* Y2Sc2Si2N (I4/mmm, tetragonal): DFT (r2SCAN) nearest neighbours (Sc–N) 2.14 Å, nearest neighbours (Y–N) 2.53 Å, nearest neighbours (Sc–Si) 2.93 Å
* ordered Ba0.5Ca0.5RuSi (P4mm, tetragonal): DFT (r2SCAN) colour CIELAB (L*) 69, colour CIELAB (a*) -3, colour CIELAB (b*) 2, colour CIELAB (C*) 4
* C14 YOs2 (P6_3/mmc, hexagonal), (0001)-oriented surface, top layer Y, then 3 Os: DFT (r2SCAN) work function 1.83 eV
* CuAu2InO6 (C2/c, monoclinic): r²SCAN + spin-orbit coupling valence spin splitting 0.00 meV, valence spin splitting coefficient α 0.00 eV Å, conduction spin splitting 0.00 meV, conduction spin splitting coefficient α 0.00 eV Å